compound & space group & functional & result \\
\hline
Cu$_2$Au$_4$Ge & Cmmm & DFT-r2SCAN & unscreened free-electron (Drude) plasma energy 5.85 eV; smallest eigenvalue of the unscreened plasma frequency tensor 4.73 eV; plasmonic quality factor −ε$_1$/ε$_2$ at 633 nm 0.78; solar absorptance α$_s$ (opaque) 29 %; daylight transmittance of a 10 nm film 29 %; energy width ΔE of the hyperbolic window 0.00 eV \\
ZrTa$_2$B$_6$ & P6/mmm & DFT-r2SCAN & unscreened free-electron (Drude) plasma energy 7.73 eV; smallest eigenvalue of the unscreened plasma frequency tensor 7.62 eV; energy of the lowest plasmon mode 22.77 eV; plasmonic quality factor −ε$_1$/ε$_2$ at 633 nm 0.77; solar absorptance α$_s$ (opaque) 29 %; daylight transmittance of a 10 nm film 32 % \\
SrLaZn$_{10}$ & Pmmm & DFT-r2SCAN & unscreened free-electron (Drude) plasma energy 4.71 eV; smallest eigenvalue of the unscreened plasma frequency tensor 3.94 eV; energy of the lowest plasmon mode 11.64 eV; plasmonic quality factor −ε$_1$/ε$_2$ at 633 nm 0.12; solar absorptance α$_s$ (opaque) 35 %; daylight transmittance of a 10 nm film 15 % \\
ScIrPtSn & F-43m & DFT-r2SCAN & unscreened free-electron (Drude) plasma energy 5.21 eV; energy of the lowest plasmon mode 13.46 eV; solar absorptance α$_s$ (opaque) 44 %; daylight transmittance of a 10 nm film 38 %; mean imaginary part of the interband dielectric function from 800 to 2500 nm 32 \\
Pr$_2$Pd$_3$Ge$_5$ & Ibam & DFT-r2SCAN & unscreened free-electron (Drude) plasma energy 3.27 eV; smallest eigenvalue of the unscreened plasma frequency tensor 2.52 eV; energy of the lowest plasmon mode 14.51 eV; plasmonic quality factor −ε$_1$/ε$_2$ at 633 nm 0.07; solar absorptance α$_s$ (opaque) 41 %; daylight transmittance of a 10 nm film 25 % \\
Ti$_8$FeRh$_3$ & P4/mmm & DFT-r2SCAN & unscreened free-electron (Drude) plasma energy 3.42 eV; smallest eigenvalue of the unscreened plasma frequency tensor 1.90 eV; energy of the lowest plasmon mode 10.08 eV; solar absorptance α$_s$ (opaque) 40 %; daylight transmittance of a 10 nm film 14 %; energy width ΔE of the hyperbolic window 0.00 eV \\
Au2InBi & Pmmn & DFT-r2SCAN & unscreened free-electron (Drude) plasma energy 5.79 eV; smallest eigenvalue of the unscreened plasma frequency tensor 5.48 eV; energy of the lowest plasmon mode 10.47 eV; plasmonic quality factor −ε$_1$/ε$_2$ at 633 nm 1.1; solar absorptance α$_s$ (opaque) 24 %; daylight transmittance of a 10 nm film 22 % \\
Sc$_4$MgPdZn$_2$ & R$\bar{3}$m & DFT-r2SCAN & unscreened free-electron (Drude) plasma energy 3.81 eV; smallest eigenvalue of the unscreened plasma frequency tensor 3.56 eV; energy of the lowest plasmon mode 12.70 eV; plasmonic quality factor −ε$_1$/ε$_2$ at 633 nm 0.06; solar absorptance α$_s$ (opaque) 44 %; daylight transmittance of a 10 nm film 30 % \\
Li$_5$Zn$_2$Al$_2$ & P$\bar{3}$m1 & DFT-r2SCAN & unscreened free-electron (Drude) plasma energy 6.07 eV; smallest eigenvalue of the unscreened plasma frequency tensor 5.35 eV; energy of the lowest plasmon mode 12.34 eV; plasmonic quality factor −ε$_1$/ε$_2$ at 633 nm 0.87; solar absorptance α$_s$ (opaque) 34 %; daylight transmittance of a 10 nm film 52 % \\
Fe3Ge & Pm-3m & DFT-r2SCAN & unscreened free-electron (Drude) plasma energy 5.40 eV; energy of the lowest plasmon mode 18.64 eV; plasmonic quality factor −ε$_1$/ε$_2$ at 633 nm 0.33; solar absorptance α$_s$ (opaque) 38 %; daylight transmittance of a 10 nm film 23 %; mean imaginary part of the interband dielectric function from 800 to 2500 nm 32 \\
Sr$_3$ZnAl$_3$Ge$_2$ & P$\bar{6}$2m & DFT-r2SCAN & unscreened free-electron (Drude) plasma energy 2.99 eV; smallest eigenvalue of the unscreened plasma frequency tensor 2.85 eV; energy of the lowest plasmon mode 12.67 eV; plasmonic quality factor −ε$_1$/ε$_2$ at 633 nm 0.04; solar absorptance α$_s$ (opaque) 42 %; daylight transmittance of a 10 nm film 19 % \\
Y$_3$RhGe$_3$ & C2/m & DFT-r2SCAN & unscreened free-electron (Drude) plasma energy 2.30 eV; smallest eigenvalue of the unscreened plasma frequency tensor 2.15 eV; energy of the lowest plasmon mode 15.38 eV; solar absorptance α$_s$ (opaque) 52 %; daylight transmittance of a 10 nm film 32 %; energy width ΔE of the hyperbolic window 0.00 eV \\
YMg4Zn2 & Cmmm & DFT-r2SCAN & unscreened free-electron (Drude) plasma energy 5.36 eV; smallest eigenvalue of the unscreened plasma frequency tensor 4.75 eV; energy of the lowest plasmon mode 11.81 eV; plasmonic quality factor −ε$_1$/ε$_2$ at 633 nm 0.43; solar absorptance α$_s$ (opaque) 29 %; daylight transmittance of a 10 nm film 16 % \\
Y$_4$RuPt & C2/c & DFT-r2SCAN & unscreened free-electron (Drude) plasma energy 2.12 eV; smallest eigenvalue of the unscreened plasma frequency tensor 1.62 eV; energy of the lowest plasmon mode 12.01 eV; solar absorptance α$_s$ (opaque) 46 %; daylight transmittance of a 10 nm film 30 %; energy width ΔE of the hyperbolic window 0.00 eV \\
CaIrPtSi$_2$ & I$\bar{4}$m2 & DFT-r2SCAN & unscreened free-electron (Drude) plasma energy 4.21 eV; smallest eigenvalue of the unscreened plasma frequency tensor 4.02 eV; energy of the lowest plasmon mode 16.94 eV; plasmonic quality factor −ε$_1$/ε$_2$ at 633 nm 0.15; solar absorptance α$_s$ (opaque) 46 %; daylight transmittance of a 10 nm film 31 % \\
SrMg2ZnGa & I4mm & DFT-r2SCAN & unscreened free-electron (Drude) plasma energy 5.47 eV; smallest eigenvalue of the unscreened plasma frequency tensor 4.96 eV; energy of the lowest plasmon mode 11.17 eV; plasmonic quality factor −ε$_1$/ε$_2$ at 633 nm 0.75; solar absorptance α$_s$ (opaque) 34 %; daylight transmittance of a 10 nm film 30 % \\
Ca3AgIn2 & Cmmm & DFT-r2SCAN & unscreened free-electron (Drude) plasma energy 5.47 eV; smallest eigenvalue of the unscreened plasma frequency tensor 5.14 eV; energy of the lowest plasmon mode 10.56 eV; plasmonic quality factor −ε$_1$/ε$_2$ at 633 nm 0.69; solar absorptance α$_s$ (opaque) 33 %; daylight transmittance of a 10 nm film 41 % \\
YMg$_2$Pd$_3$ & P4/mmm & DFT-r2SCAN & unscreened free-electron (Drude) plasma energy 6.14 eV; smallest eigenvalue of the unscreened plasma frequency tensor 5.92 eV; energy of the lowest plasmon mode 9.81 eV; plasmonic quality factor −ε$_1$/ε$_2$ at 633 nm 0.80; solar absorptance α$_s$ (opaque) 30 %; daylight transmittance of a 10 nm film 41 % \\
ordered In$_{0.5}$Ga$_{0.5}$ & P2$_1$/m & DFT-r2SCAN & unscreened free-electron (Drude) plasma energy 9.18 eV; smallest eigenvalue of the unscreened plasma frequency tensor 8.34 eV; energy of the lowest plasmon mode 12.13 eV; plasmonic quality factor −ε$_1$/ε$_2$ at 633 nm 1.4; solar absorptance α$_s$ (opaque) 15 %; daylight transmittance of a 10 nm film 11 % \\
Mg$_8$CuIn$_2$ & Immm & DFT-r2SCAN & unscreened free-electron (Drude) plasma energy 5.52 eV; smallest eigenvalue of the unscreened plasma frequency tensor 5.35 eV; energy of the lowest plasmon mode 11.42 eV; plasmonic quality factor −ε$_1$/ε$_2$ at 633 nm 0.87; solar absorptance α$_s$ (opaque) 24 %; daylight transmittance of a 10 nm film 13 % \\
Ba4Rh3NbO12 & R-3m & DFT-r2SCAN & unscreened free-electron (Drude) plasma energy 0.17 eV; energy of the lowest plasmon mode 1.55 eV; width of the transparency window above the plasmon 1.20 eV; solar absorptance α$_s$ (opaque) 76 %; daylight transmittance of a 10 nm film 86 %; energy width ΔE of the hyperbolic window 0.22 eV \\
Ca$_2$NiCoN$_2$ & P4$_2$/mnm & DFT-r2SCAN & unscreened free-electron (Drude) plasma energy 2.74 eV; smallest eigenvalue of the unscreened plasma frequency tensor 0.58 eV; energy of the lowest plasmon mode 10.93 eV; solar absorptance α$_s$ (opaque) 59 %; daylight transmittance of a 10 nm film 44 %; energy width ΔE of the hyperbolic window 0.15 eV \\
La$_2$Pd$_4$As$_3$Te & P$\bar{4}$m2 & DFT-r2SCAN & unscreened free-electron (Drude) plasma energy 3.87 eV; smallest eigenvalue of the unscreened plasma frequency tensor 3.20 eV; energy of the lowest plasmon mode 14.06 eV; solar absorptance α$_s$ (opaque) 47 %; daylight transmittance of a 10 nm film 32 %; energy width ΔE of the hyperbolic window 0.00 eV \\
YbRu$_2$Ge$_2$ & I4/mmm & DFT-r2SCAN & unscreened free-electron (Drude) plasma energy 2.79 eV; smallest eigenvalue of the unscreened plasma frequency tensor 2.19 eV; energy of the lowest plasmon mode 20.28 eV; solar absorptance α$_s$ (opaque) 50 %; daylight transmittance of a 10 nm film 32 %; energy width ΔE of the hyperbolic window 0.00 eV \\
CaAu$_9$Al$_2$ & I4$_1$/amd & DFT-r2SCAN & unscreened free-electron (Drude) plasma energy 4.67 eV; smallest eigenvalue of the unscreened plasma frequency tensor 4.46 eV; plasmonic quality factor −ε$_1$/ε$_2$ at 633 nm 2.0; solar absorptance α$_s$ (opaque) 22 %; daylight transmittance of a 10 nm film 41 %; energy width ΔE of the hyperbolic window 0.00 eV \\
Y$_8$As$_3$PSe$_3$ & R$\bar{3}$m & r2SCAN+rVV10 & unscreened free-electron (Drude) plasma energy 2.93 eV; smallest eigenvalue of the unscreened plasma frequency tensor 2.88 eV; energy of the lowest plasmon mode 16.47 eV; solar absorptance α$_s$ (opaque) 58 %; daylight transmittance of a 10 nm film 68 %; energy width ΔE of the hyperbolic window 0.00 eV \\
Hf$_2$Ir$_3$Al & P6$_3$/mmc & DFT-r2SCAN & unscreened free-electron (Drude) plasma energy 3.79 eV; smallest eigenvalue of the unscreened plasma frequency tensor 3.35 eV; energy of the lowest plasmon mode 19.90 eV; plasmonic quality factor −ε$_1$/ε$_2$ at 633 nm 0.08; solar absorptance α$_s$ (opaque) 42 %; daylight transmittance of a 10 nm film 22 % \\
MgInAl & C2/m & DFT-r2SCAN & unscreened free-electron (Drude) plasma energy 8.53 eV; smallest eigenvalue of the unscreened plasma frequency tensor 6.91 eV; energy of the lowest plasmon mode 12.35 eV; plasmonic quality factor −ε$_1$/ε$_2$ at 633 nm 2.1; solar absorptance α$_s$ (opaque) 12 %; daylight transmittance of a 10 nm film 14 % \\
Hf$_6$Ni$_{16}$Ge$_7$ & Fm$\bar{3}$m & DFT-r2SCAN & unscreened free-electron (Drude) plasma energy 2.20 eV; energy of the lowest plasmon mode 19.05 eV; plasmonic quality factor −ε$_1$/ε$_2$ at 633 nm 0.07; solar absorptance α$_s$ (opaque) 42 %; daylight transmittance of a 10 nm film 23 %; mean imaginary part of the interband dielectric function from 800 to 2500 nm 44 \\
Ba$_2$Zn$_5$In & Cmcm & DFT-r2SCAN & unscreened free-electron (Drude) plasma energy 2.93 eV; smallest eigenvalue of the unscreened plasma frequency tensor 2.36 eV; energy of the lowest plasmon mode 10.14 eV; plasmonic quality factor −ε$_1$/ε$_2$ at 633 nm 0.77; solar absorptance α$_s$ (opaque) 35 %; daylight transmittance of a 10 nm film 38 % \\
Nb$_3$Mo & P4/mmm & DFT-r2SCAN & unscreened free-electron (Drude) plasma energy 8.46 eV; smallest eigenvalue of the unscreened plasma frequency tensor 8.39 eV; energy of the lowest plasmon mode 10.89 eV; plasmonic quality factor −ε$_1$/ε$_2$ at 633 nm 0.10; solar absorptance α$_s$ (opaque) 31 %; daylight transmittance of a 10 nm film 17 % \\
Mg$_3$Sn$_5$ & Cmmm & DFT-r2SCAN & unscreened free-electron (Drude) plasma energy 7.14 eV; smallest eigenvalue of the unscreened plasma frequency tensor 6.38 eV; energy of the lowest plasmon mode 13.13 eV; plasmonic quality factor −ε$_1$/ε$_2$ at 633 nm 1.4; solar absorptance α$_s$ (opaque) 17 %; daylight transmittance of a 10 nm film 15 % \\